Computed values

When SrInIrO6 [P-31c, trigonal] is calculated with DFT-r2SCAN, the worst-axis resistivity scaling figure of merit ρ_0 × λ is 82.9 ×10⁻¹⁶ Ω m² and the charge-current spin polarization P_j is 98 %. We ran DFT-r2SCAN on Sr2ZnGa5 [Cmcm, orthorhombic] and found that its worst-axis resistivity scaling figure of merit ρ_0 × λ is 37.8 ×10⁻¹⁶ Ω m². We ran DFT-r2SCAN on ThRhSn [P-62m, hexagonal] and found that its worst-axis resistivity scaling figure of merit ρ_0 × λ is 82.3 ×10⁻¹⁶ Ω m². When SrScPt2 [P4/mmm, tetragonal] is calculated with DFT-r2SCAN, the worst-axis resistivity scaling figure of merit ρ_0 × λ is 12.0 ×10⁻¹⁶ Ω m². When Y2Ag3 [I4/mmm] is calculated with DFT-r2SCAN, the worst-axis resistivity scaling figure of merit ρ_0 × λ is 15.2 ×10⁻¹⁶ Ω m². We ran DFT-r2SCAN on Sr2Au3Ga4Si2 [Cmmm] and found that its worst-axis resistivity scaling figure of merit ρ_0 × λ is 34.4 ×10⁻¹⁶ Ω m². We ran DFT-r2SCAN on Ca8Rh3Pt2 [Cmmm, orthorhombic] and found that its worst-axis resistivity scaling figure of merit ρ_0 × λ is 32.0 ×10⁻¹⁶ Ω m². We ran DFT-r2SCAN on Zr2AlSi [P21/m, monoclinic] and found that its worst-axis resistivity scaling figure of merit ρ_0 × λ is 33.5 ×10⁻¹⁶ Ω m². We ran DFT-r2SCAN on Zr6IrAu [I4/mmm, tetragonal] and found that its worst-axis resistivity scaling figure of merit ρ_0 × λ is 21.8 ×10⁻¹⁶ Ω m². When Ba2Ni2Cu [Immm] is calculated with DFT-r2SCAN, the worst-axis resistivity scaling figure of merit ρ_0 × λ is 57.3 ×10⁻¹⁶ Ω m². We ran DFT-r2SCAN on La2FeRu2 [Immm, orthorhombic] and found that its worst-axis resistivity scaling figure of merit ρ_0 × λ is 23.4 ×10⁻¹⁶ Ω m². When Fe2CoB2 [Immm, orthorhombic] is calculated with DFT-r2SCAN, the worst-axis resistivity scaling figure of merit ρ_0 × λ is 10.4 ×10⁻¹⁶ Ω m² and the charge-current spin polarization P_j is 27 %.